Simulation summary

According to r²SCAN, Nb1 O6 Sn1 Sr2 [Fm-3m] has a cell volume V (Z = 4) of 536.6 Å³.
At the r²SCAN level, Cu1 S2 Sc6 Se3 [C2/m] shows a conventional cell volume (24 atoms) of 463.2 Å³ and a volume per atom of 19.30 Å³.
According to r²SCAN+rVV10, hexagonal tungsten carbide has a unit cell volume of 20.72 Å³ and a number of atoms in the cell of 2.
According to r²SCAN, Mg13 Pt2 [P-1] has a conventional cell volume (15 atoms) of 315.2 Å³.
At the optB88-vdW level, ordered InSe0.5S0.5 [R3m] shows a volume of the unit cell (hexagonal axes) of 348.5 Å³, a number of atoms in the cell of 12 and a volume per atom of 29.04 Å³.
According to r²SCAN+rVV10, As1 Li1 Mo1 S1 [R3m] has a cell volume (hexagonal axes, 12 atoms) of 192.2 Å³ and a volume per atom of 16.02 Å³.
According to rev-vdW-DF2, beta-AlCo has a unit cell volume (Z = 1) of 22.81 Å³ and a volume per atom of 11.40 Å³.
According to r²SCAN, Mg1 Pb1 S6 Zr2 [Pmm2] has a conventional cell volume (10 atoms) of 282.0 Å³.
At the mBEEF level, Mn2PdAuSb2 [P-4m2] shows a volume of the unit cell of 122.4 Å³ and a number of atoms in the cell of 6.
At the r²SCAN level, Al2 O5 Sn1 [Pnnm] shows a cell volume of 400.2 Å³, a number of atoms in the cell of 32 and a volume per atom of 12.51 Å³.
At the GGA-PBEsol level, Nb1 O4 V1 [Pc] shows a unit cell volume (Z = 2) of 129.9 Å³ and a volume per atom of 10.82 Å³.
At the r²SCAN+rVV10 level, Br1 Mo1 Nb1 O5 [Cm] shows a volume of the unit cell of 245.6 Å³ and a number of formula units Z of 2.